DFT results

Formula & Symmetry & Method & Result \\
\hline
HfSSe & P2/m & LDA & conventional cell volume (Z = 2) 132.6 Å³; volume per atom 22.10 Å³ \\
PdAg4Au4 & I4/mmm & r2SCAN & unit cell volume (18 atoms) 306.9 Å³ \\
MgPtPdGe & F-43m & PET-OMAD-S (machine-learned potential) & cell volume (Z = 4) 240.8 Å³; volume per atom 15.05 Å³ \\
GeSiO4 & C2221 & PBEsol & volume of the conventional unit cell 351.4 Å³; number of atoms in the cell 24; volume per atom 14.64 Å³ \\
Zr2TiSiO8 & Cmm2 & PBE & cell volume V 267.4 Å³; number of atoms in the cell 24 \\
Sr5Sb4O15 & P-3m1 & r2SCAN & unit-cell volume (24 atoms) 319.8 Å³; volume per atom 13.33 Å³ \\
CsSrNpCl6 & P-31c & r2SCAN+U & cell volume (18 atoms) 716.2 Å³ \\
GaAlSb2 & P3m1 & PBE & unit cell volume 120.5 Å³; number of formula units Z 1 \\